Calculated properties

crystal  symmetry  case  functional  remark  result
rhombohedral GST124 (GeSb2Te4)  R3m  Te vacancy defect (Vac_Te), 3a site (0, 0, 0.44), most favorable growth conditions for the defect  r2SCAN+rVV10 with HSE06 band edges  further charges may be stable  midgap formation energy 1.58 eV
hexagonal LaPdAs  P6_3/mmc  -  r2SCAN  -  ΔEf -1.40 eV/atom
Ca2CoNbO6  P21/c  at 300 K  r2SCAN+U  -  median mean free path Λ of thermal energy carriers 56 nm; median group velocity of heat-carrying phonons 4.1 km/s; τ_median of heat-conducting phonons 10 ps
AgGaSiO4  I-4  electrons  r2SCAN + SOC  -  thermoelectric power (TEP) at 900 K with doping of 1e+18 per cubic centimetre -520 uV/K; thermoelectric power (TEP) at 900 K with doping of 1e+19 per cubic centimetre -324 uV/K; thermoelectric power (TEP) at 900 K with doping of 1e+20 per cubic centimetre -145 uV/K
monoclinic Ti2Ta4C3As3  C2/c  -  r2SCAN  -  N(EF) with SOC 0.22 per eV per atom
monoclinic C24H26Cl2N4O12  P2/c  -  r2SCAN+rVV10 shifted to the HSE06 gap  -  long-wavelength refractive index 1.77; electronic part of the relative permittivity (εel) 3.12; RI at 589 nm 1.82; long-wavelength birefringence 0.289; double refraction for 589 nm light 0.313; Abbe number Vd 19
rhombohedral Rb3USb3Se8  R-3m  -  r2SCAN+rVV10  -  unsigned quadrupole coupling constant (QCC) of Sb 48.8 MHz; highest-frequency Sb NQR line 13.3 MHz
K2Li2HfS4  C2/m  -  r2SCAN  -  cohesion energy calculated with SO coupling 4.17 eV/atom
monoclinic Ca2Au2Al3  C2/m  -  r2SCAN  -  single-crystal elastic constant C44 59.0 GPa; single-crystal elastic constant C55 31.3 GPa; single-crystal elastic constant C66 36.6 GPa; single-crystal elastic constant C15 12.3 GPa; single-crystal elastic constant C25 -2.0 GPa; single-crystal elastic constant C35 16.3 GPa
monoclinic PdSn4Se3  Pm  -  r2SCAN+rVV10  -  shortest Pd–Sn bond length 2.65 Å; shortest Sn–Se bond length 2.71 Å
trigonal ordered TiSe1.5S0.5  P-3m1  -  r2SCAN+rVV10  metallic, and in good metals electrons carry most of the heat  Pugh's ratio B/G 1.46; speed of sound (longitudinal) 3.88 km/s; transverse elastic wave velocity vt 2.32 km/s; Debye sound velocity vD 2.57 km/s; T_Debye 276 K; amorphous limit of the lattice thermal conductivity 0.62 W m⁻¹ K⁻¹
Al2SeSBr2  Pm  -  mTASK  -  absorption edge at α = 10 μm⁻¹ 6.632 eV; reflectance (589 nm) 8.878 %; RI at 589 nm 1.849; 589 nm extinction coefficient 0.000; RI at 193 nm 2.448; 193 nm extinction coefficient 0.099
MgCdGe2As4  I-4  -  DD-RSH-CAM with spin-orbit coupling  -  calculated lowest direct band-to-band transition energy minus band gap in DD-RSH-CAM 0.00 eV
tetragonal Cu9Au2Ge  P4/mmm  -  r2SCAN  -  interband contribution to ε2 at 3 eV 7.7; interband contribution to ε2 at 5 eV 5.9
α-terbium(III) sulfide  -  Mg at the Tb position (Mg_Tb), crystallographic site 4c, frac. coords. [0.01, 0.25, 0.19]  DD-RSH-CAM  4f levels left out  E(+/−) - E_VBM 0.58 eV; E_CBM - E(+/−) 0.91 eV
PbHgTeSe  Cm  -  PET-MAD-S 1.6 (machine-learned potential)  -  ΔEf -0.32 eV/atom
Tl9GdSe6  I4/m  -  r2SCAN+rVV10  -  E_VBM − E_VBM(opposite spin) 0.01 eV; absolute difference between majority- and minority-spin CBM energies 0.00 eV
rhombohedral HfAu4Zn2  R-3m  -  r2SCAN  -  absorption cross section per particle volume (C_abs/V) for a small sphere immersed in water, 400 to 700 nm 22 μm²/μm³; absorption cross section per particle volume (C_abs/V) for a small sphere immersed in water, 700 to 1350 nm 3.9 μm²/μm³
rhombohedral GaSb3STe5  R3m  2 GPa  r2SCAN+rVV10  -  wavenumber of the lowest-lying optical phonon at the Brillouin zone centre (negative if imaginary) 21.21 1/cm
monoclinic antimony phosphide (SbP)  C2/m  -  r2SCAN+rVV10  -  minimum P–P interatomic distance 2.20 Å; shortest Sb–P bond length 2.59 Å
tetragonal MgSb2O4  P4_2/mbc  -  r2SCAN  -  Fröhlich-model mass m* of valence-band holes 2.2 m_0; electron Fröhlich mass 1.5 m_0
cubic beryllium telluride (110)/cubic silicon (110) junction  -  -  r2SCAN+rVV10  -  work of separation W_sep 1.98 J/m²; shortest nearest-neighbour distance across the interface 2.20 Å; dipole-induced potential shift at the interface -0.622 eV
hexagonal La3MnGa3Ge2  P-62m  -  r2SCAN + SOC  -  magnetocrystalline anisotropy K 0.11 MJ/m³; MAE 0.14 meV per magnetic atom
ilmenite-type silver antimonate  -  free carriers (electrons)  r2SCAN + SOC  The undoped crystal's own electrons and holes change the coefficient by 10 μV/K or more up to 10¹⁸ per cm³ at 600 K and up to 10¹⁹ at 900 K, and the second set's often at heavier doping and lower temperature too. Those values hang on the gap, and on giving electrons and holes the same relaxation time. r2SCAN usually makes a gap too narrow. HSE06 gives these bands a gap of 1.79 eV  peak relaxation-time-normalized power factor at 300 K 2.1 ×10¹⁰ W/(m K² s); peak relaxation-time-normalized power factor at 600 K 5.8 ×10¹⁰ W/(m K² s); peak relaxation-time-normalized power factor at 900 K 10 ×10¹⁰ W/(m K² s)